Simulation summary

Crystal	Space group	Theory	Height above the crystal of the lowest other structure that a search finds, as a learned potential alone relaxes both [meV per atom]
Cu2O2Cl	P21/m	a learned potential	-32